{"formula": "tetragonal Ca₅MgAg₄", "sg": "P4/mmm, No. 123", "xc": "r2SCAN", "formation energy relative to the convex hull [meV/atom]": 41, "cohesive energy of the solid [eV atom⁻¹]": 2.59, "total density of states (TDOS) at EF [per eV per atom]": 0.90, "bare electronic specific heat coefficient γ [mJ/(mol K²)]": 21.2, "mass per unit volume [g/cm^3]": 4.15}
{"formula": "Sr2MgPt4Al3", "sg": "P-4m2", "xc": "r2SCAN", "formation energy relative to the convex hull [meV/atom]": 3, "cohesive energy of the solid [eV atom⁻¹]": 4.89, "total density of states (TDOS) at EF [per eV per atom]": 0.40, "bare electronic specific heat coefficient γ [mJ/(mol K²)]": 9.5, "mass per unit volume [g/cm^3]": 8.75, "formation energy with SOC [eV atom⁻¹]": -0.984}
{"formula": "tetragonal CaAu₂Si₂", "sg": "P4/nmm, No. 129", "xc": "r2SCAN", "formation energy relative to the convex hull [meV/atom]": 42, "cohesive energy of the solid [eV atom⁻¹]": 4.12, "total density of states (TDOS) at EF [per eV per atom]": 0.33, "bare electronic specific heat coefficient γ [mJ/(mol K²)]": 3.85, "mass per unit volume [g/cm^3]": 8.58, "formation energy with SOC [eV atom⁻¹]": -0.501}
{"formula": "cubic MgVRhIr", "sg": "F4̄3m, No. 216", "xc": "r2SCAN", "formation energy relative to the convex hull [meV/atom]": 78, "cohesive energy of the solid [eV atom⁻¹]": 5.22, "total density of states (TDOS) at EF [per eV per atom]": 0.89, "bare electronic specific heat coefficient γ [mJ/(mol K²)]": 8.44, "mass per unit volume [g/cm^3]": 10.96, "formation energy with SOC [eV atom⁻¹]": -0.475}
{"formula": "tetragonal Ti₄CrAl₃", "sg": "P4/mmm, No. 123", "xc": "r2SCAN", "formation energy relative to the convex hull [meV/atom]": 71, "cohesive energy of the solid [eV atom⁻¹]": 4.41, "total density of states (TDOS) at EF [per eV per atom]": 0.62, "bare electronic specific heat coefficient γ [mJ/(mol K²)]": 11.60, "mass per unit volume [g/cm^3]": 4.32}
{"formula": "monoclinic KCoVS₃", "sg": "P2₁/m, No. 11", "xc": "r2SCAN", "formation energy relative to the convex hull [meV/atom]": 43, "cohesive energy of the solid [eV atom⁻¹]": 4.25, "total density of states (TDOS) at EF [per eV per atom]": 0.12, "bare electronic specific heat coefficient γ [mJ/(mol K²)]": 1.74, "mass per unit volume [g/cm^3]": 3.41}
{"formula": "tetragonal Ni₁₄GaSi", "sg": "P4/mmm, No. 123", "xc": "r2SCAN", "formation energy relative to the convex hull [meV/atom]": 31, "cohesive energy of the solid [eV atom⁻¹]": 4.69, "total density of states (TDOS) at EF [per eV per atom]": 1.17, "bare electronic specific heat coefficient γ [mJ/(mol K²)]": 44.0, "mass per unit volume [g/cm^3]": 8.95}
{"formula": "cubic BaFeAl₃", "sg": "Pm3̄m, No. 221", "xc": "r2SCAN", "formation energy relative to the convex hull [meV/atom]": 108, "cohesive energy of the solid [eV atom⁻¹]": 3.66, "total density of states (TDOS) at EF [per eV per atom]": 0.31, "bare electronic specific heat coefficient γ [mJ/(mol K²)]": 3.70, "mass per unit volume [g/cm^3]": 4.31}
{"formula": "orthorhombic Au₂Sb₂Te", "sg": "Cmc2₁, No. 36", "xc": "r²SCAN+rVV10", "formation energy relative to the convex hull [meV/atom]": 99, "cohesive energy of the solid [eV atom⁻¹]": 3.13, "total density of states (TDOS) at EF [per eV per atom]": 0.52, "bare electronic specific heat coefficient γ [mJ/(mol K²)]": 6.10, "mass per unit volume [g/cm^3]": 10, "formation energy with SOC [eV atom⁻¹]": 0.007}
{"formula": "Hf3CPN", "sg": "P-3m1", "xc": "r2SCAN", "formation energy relative to the convex hull [meV/atom]": 112, "cohesive energy of the solid [eV atom⁻¹]": 7.22, "total density of states (TDOS) at EF [per eV per atom]": 0.24, "bare electronic specific heat coefficient γ [mJ/(mol K²)]": 3.42, "mass per unit volume [g/cm^3]": 11.81, "formation energy with SOC [eV atom⁻¹]": -1.410}
{"formula": "trigonal CrMnGaC", "sg": "P3̄m1, No. 164", "xc": "r2SCAN", "formation energy relative to the convex hull [meV/atom]": 20, "cohesive energy of the solid [eV atom⁻¹]": 4.41, "total density of states (TDOS) at EF [per eV per atom]": 0.39, "bare electronic specific heat coefficient γ [mJ/(mol K²)]": 3.64, "mass per unit volume [g/cm^3]": 6.92}
{"formula": "monoclinic Zr₃Zn₄Sn₂", "sg": "C2/m, No. 12", "xc": "r2SCAN", "formation energy relative to the convex hull [meV/atom]": 25, "cohesive energy of the solid [eV atom⁻¹]": 3.68, "total density of states (TDOS) at EF [per eV per atom]": 0.19, "bare electronic specific heat coefficient γ [mJ/(mol K²)]": 4.05, "mass per unit volume [g/cm^3]": 7.60, "formation energy with SOC [eV atom⁻¹]": -0.402}